Computed values

Br₂F₂PbSr (space group No. 99) by r2SCAN meta-GGA -> fluorine electric field gradient (Vzz) 1.75 ×10²¹ V/m², asymmetry parameter of the electric field gradient at F 0.69
intermetallic Sc₈Pd₂Pt (space group No. 12) by r2SCAN meta-GGA -> palladium electric field gradient (Vzz) -8.96 ×10²¹ V/m², asymmetry parameter of the electric field gradient at Pd 0.17, absolute value of eQV_zz/h at the palladium nucleus 143 MHz, maximum palladium nuclear quadrupole resonance (NQR) frequency 42.7 MHz
CoPa6Br15 (space group Im-3m) by r²SCAN+U+rVV10 -> cobalt electric field gradient (Vzz) 2.09 ×10²¹ V/m², asymmetry parameter of the electric field gradient at Co 0.01, absolute value of eQV_zz/h at the cobalt nucleus 21.3 MHz, maximum cobalt nuclear quadrupole resonance (NQR) frequency 4.56 MHz
strontium iron ruthenium oxide Sr₂FeRuO₆ (space group No. 225) by r²SCAN+U -> strontium electric field gradient (Vzz) -0.20 ×10²¹ V/m², asymmetry parameter of the electric field gradient at Sr 0.00, absolute value of eQV_zz/h at the strontium nucleus 1.49 MHz, maximum strontium nuclear quadrupole resonance (NQR) frequency 0.248 MHz, iron electric field gradient (Vzz) 0.161 ×10²¹ V/m², asymmetry parameter of the electric field gradient at Fe 0.00
intermetallic CaIrZn₄ (space group No. 51) by r2SCAN meta-GGA -> calcium electric field gradient (Vzz) 1.81 ×10²¹ V/m², asymmetry parameter of the electric field gradient at Ca 0.84, absolute value of eQV_zz/h at the calcium nucleus 1.79 MHz, maximum calcium nuclear quadrupole resonance (NQR) frequency 0.354 MHz
CsF₈H₂Ru (space group No. 12) by r2SCAN meta-GGA -> cesium electric field gradient (Vzz) 6.39 ×10²¹ V/m², asymmetry parameter of the electric field gradient at Cs 0.45, absolute value of eQV_zz/h at the cesium nucleus 0.530 MHz, maximum cesium nuclear quadrupole resonance (NQR) frequency 0.111 MHz, ruthenium electric field gradient (Vzz) 3.65 ×10²¹ V/m², asymmetry parameter of the electric field gradient at Ru 0.33
lithium yttrium actinium sulfide LiYAc₂S₅ (space group No. 36) by r2SCAN meta-GGA -> lithium electric field gradient (Vzz) 0.198 ×10²¹ V/m², asymmetry parameter of the electric field gradient at Li 0.29, absolute value of eQV_zz/h at the lithium nucleus 0.191 MHz, maximum lithium nuclear quadrupole resonance (NQR) frequency 0.097 MHz, yttrium electric field gradient (Vzz) -3.94 ×10²¹ V/m², asymmetry parameter of the electric field gradient at Y 0.97
intermetallic Zr₂MoPt (space group No. 123) by r2SCAN meta-GGA -> zirconium electric field gradient (Vzz) 3.10 ×10²¹ V/m², asymmetry parameter of the electric field gradient at Zr 0.00, absolute value of eQV_zz/h at the zirconium nucleus 13.2 MHz, maximum zirconium nuclear quadrupole resonance (NQR) frequency 3.96 MHz, molybdenum electric field gradient (Vzz) 7.35 ×10²¹ V/m², asymmetry parameter of the electric field gradient at Mo 0.00
Cs3Na2Cl5 (space group Immm) by r²SCAN+rVV10 -> sodium electric field gradient (Vzz) -0.53 ×10²¹ V/m², asymmetry parameter of the electric field gradient at Na 0.60, absolute value of eQV_zz/h at the sodium nucleus 1.34 MHz, maximum sodium nuclear quadrupole resonance (NQR) frequency 0.708 MHz
LiAmO2 (space group Pnma) by r2SCAN meta-GGA -> lithium electric field gradient (Vzz) -0.29 ×10²¹ V/m², asymmetry parameter of the electric field gradient at Li 0.10, absolute value of eQV_zz/h at the lithium nucleus 0.278 MHz, maximum lithium nuclear quadrupole resonance (NQR) frequency 0.139 MHz
rubidium bismuth plutonium selenide Rb₃BiPu₂Se₆ (space group No. 12) by r²SCAN+rVV10 -> bismuth electric field gradient (Vzz) -8.37 ×10²¹ V/m², asymmetry parameter of the electric field gradient at Bi 0.03, absolute value of eQV_zz/h at the bismuth nucleus 85.4 MHz, maximum bismuth nuclear quadrupole resonance (NQR) frequency 14.2 MHz
arsenopyrite-type AsOsS by r2SCAN meta-GGA -> arsenic electric field gradient (Vzz) 27.5 ×10²¹ V/m², asymmetry parameter of the electric field gradient at As 0.10, absolute value of eQV_zz/h at the arsenic nucleus 207 MHz, maximum arsenic nuclear quadrupole resonance (NQR) frequency 104 MHz, sulfur electric field gradient (Vzz) -3.62 ×10²¹ V/m², asymmetry parameter of the electric field gradient at S 0.34
MnO₁₂P₄ (space group No. 60) by r²SCAN+U -> manganese electric field gradient (Vzz) 0.88 ×10²¹ V/m², asymmetry parameter of the electric field gradient at Mn 0.40, absolute value of eQV_zz/h at the manganese nucleus 7.03 MHz, maximum manganese nuclear quadrupole resonance (NQR) frequency 2.05 MHz
C₆H₆NO₈PrS (space group No. 2) by r²SCAN+rVV10 -> nitrogen electric field gradient (Vzz) 4.10 ×10²¹ V/m², asymmetry parameter of the electric field gradient at N 0.05, absolute value of eQV_zz/h at the nitrogen nucleus 2.03 MHz, maximum nitrogen nuclear quadrupole resonance (NQR) frequency 1.54 MHz, sulfur electric field gradient (Vzz) -2.05 ×10²¹ V/m², asymmetry parameter of the electric field gradient at S 0.86
europium molybdenum sulfide EuMo₆S₈ (space group No. 2) by r2SCAN meta-GGA -> europium electric field gradient (Vzz) -15.1 ×10²¹ V/m², asymmetry parameter of the electric field gradient at Eu 0.03, absolute value of eQV_zz/h at the europium nucleus 329 MHz, maximum europium nuclear quadrupole resonance (NQR) frequency 98.7 MHz
intermetallic VCr₃Pd₁₂ (space group No. 123) by r2SCAN meta-GGA -> vanadium electric field gradient (Vzz) -0.98 ×10²¹ V/m², asymmetry parameter of the electric field gradient at V 0.00, absolute value of eQV_zz/h at the vanadium nucleus 1.24 MHz, maximum vanadium nuclear quadrupole resonance (NQR) frequency 0.265 MHz
rubidium lithium uranium bromide Rb₃Li₂UBr₉ (space group No. 164) by r²SCAN+U -> lithium electric field gradient (Vzz) 0.092 ×10²¹ V/m², asymmetry parameter of the electric field gradient at Li 0.00, absolute value of eQV_zz/h at the lithium nucleus 0.089 MHz, maximum lithium nuclear quadrupole resonance (NQR) frequency 0.044 MHz
La2MgSi2 (space group P4/mbm) by r2SCAN meta-GGA -> lanthanum electric field gradient (Vzz) 8.84 ×10²¹ V/m², asymmetry parameter of the electric field gradient at La 0.38, absolute value of eQV_zz/h at the lanthanum nucleus 44.0 MHz, maximum lanthanum nuclear quadrupole resonance (NQR) frequency 9.29 MHz, magnesium electric field gradient (Vzz) -0.11 ×10²¹ V/m², asymmetry parameter of the electric field gradient at Mg 0.00
intermetallic UPdGa₅ (space group No. 123) by r2SCAN meta-GGA -> palladium electric field gradient (Vzz) -4.79 ×10²¹ V/m², asymmetry parameter of the electric field gradient at Pd 0.00, absolute value of eQV_zz/h at the palladium nucleus 76.4 MHz, maximum palladium nuclear quadrupole resonance (NQR) frequency 22.9 MHz
intermetallic MgRh₂Ga₂ (space group No. 127) by r2SCAN meta-GGA -> gallium electric field gradient (Vzz) -4.51 ×10²¹ V/m², asymmetry parameter of the electric field gradient at Ga 0.46, absolute value of eQV_zz/h at the gallium nucleus 18.6 MHz, maximum gallium nuclear quadrupole resonance (NQR) frequency 9.64 MHz
Fr2Na3H5 (space group C2/m) by r2SCAN meta-GGA -> francium electric field gradient (Vzz) -13.5 ×10²¹ V/m², asymmetry parameter of the electric field gradient at Fr 0.85
cesium lead copper sulfide CsPbCuS₂ (space group No. 13) by r²SCAN+rVV10 -> copper electric field gradient (Vzz) -11.2 ×10²¹ V/m², asymmetry parameter of the electric field gradient at Cu 0.15, absolute value of eQV_zz/h at the copper nucleus 59.4 MHz, maximum copper nuclear quadrupole resonance (NQR) frequency 29.8 MHz, sulfur electric field gradient (Vzz) -4.04 ×10²¹ V/m², asymmetry parameter of the electric field gradient at S 0.38
Ni₃O₈P₂ (space group No. 64) by r²SCAN+U -> phosphorus electric field gradient (Vzz) 2.21 ×10²¹ V/m², asymmetry parameter of the electric field gradient at P 0.13
rhodium manganese germanide Rh₂MnGe (space group No. 123) by r2SCAN meta-GGA -> rhodium electric field gradient (Vzz) -4.99 ×10²¹ V/m², asymmetry parameter of the electric field gradient at Rh 0.57, manganese electric field gradient (Vzz) -3.21 ×10²¹ V/m², asymmetry parameter of the electric field gradient at Mn 0.00, absolute value of eQV_zz/h at the manganese nucleus 25.6 MHz, maximum manganese nuclear quadrupole resonance (NQR) frequency 7.68 MHz
strontium gallium silicide Sr₂Ga₃Si (space group No. 69) by r2SCAN meta-GGA -> silicon electric field gradient (Vzz) -0.41 ×10²¹ V/m², asymmetry parameter of the electric field gradient at Si 0.34
intermetallic Yb₂Tl (space group No. 62) by r2SCAN meta-GGA -> thallium electric field gradient (Vzz) 17.0 ×10²¹ V/m², asymmetry parameter of the electric field gradient at Tl 0.79
C₃₀H₄₀N₂O₂S₄ (space group No. 2) by r²SCAN+rVV10 -> oxygen electric field gradient (Vzz) -13.9 ×10²¹ V/m², asymmetry parameter of the electric field gradient at O 0.37, absolute value of eQV_zz/h at the oxygen nucleus 8.62 MHz, maximum oxygen nuclear quadrupole resonance (NQR) frequency 2.52 MHz, nitrogen electric field gradient (Vzz) -7.39 ×10²¹ V/m², asymmetry parameter of the electric field gradient at N 0.18
strontium scandium plutonium oxide SrScPuO₆ (space group No. 163) by r²SCAN+U -> strontium electric field gradient (Vzz) -1.62 ×10²¹ V/m², asymmetry parameter of the electric field gradient at Sr 0.00, absolute value of eQV_zz/h at the strontium nucleus 11.9 MHz, maximum strontium nuclear quadrupole resonance (NQR) frequency 1.99 MHz, scandium electric field gradient (Vzz) 1.91 ×10²¹ V/m², asymmetry parameter of the electric field gradient at Sc 0.00
As₂FeO₆Sr₂ (space group No. 12) by r²SCAN+U -> strontium electric field gradient (Vzz) 5.36 ×10²¹ V/m², asymmetry parameter of the electric field gradient at Sr 0.45, absolute value of eQV_zz/h at the strontium nucleus 39.5 MHz, maximum strontium nuclear quadrupole resonance (NQR) frequency 6.47 MHz, iron electric field gradient (Vzz) 12.3 ×10²¹ V/m², asymmetry parameter of the electric field gradient at Fe 0.33
lithium titanium phosphide Li₁₁TiP₅ (space group No. 8) by r2SCAN meta-GGA -> titanium electric field gradient (Vzz) -3.09 ×10²¹ V/m², asymmetry parameter of the electric field gradient at Ti 0.07, absolute value of eQV_zz/h at the titanium nucleus 18.4 MHz, maximum titanium nuclear quadrupole resonance (NQR) frequency 3.95 MHz
cesium lithium aluminum phosphide Cs₂LiAlP₂ (space group No. 72) by r²SCAN+rVV10 -> cesium electric field gradient (Vzz) -2.11 ×10²¹ V/m², asymmetry parameter of the electric field gradient at Cs 0.32, absolute value of eQV_zz/h at the cesium nucleus 0.175 MHz, maximum cesium nuclear quadrupole resonance (NQR) frequency 0.037 MHz, lithium electric field gradient (Vzz) 0.143 ×10²¹ V/m², asymmetry parameter of the electric field gradient at Li 0.02
O₄PbTe (space group No. 15) by r2SCAN meta-GGA -> lead electric field gradient (Vzz) -18.6 ×10²¹ V/m², asymmetry parameter of the electric field gradient at Pb 0.98, tellurium electric field gradient (Vzz) -22.2 ×10²¹ V/m², asymmetry parameter of the electric field gradient at Te 0.11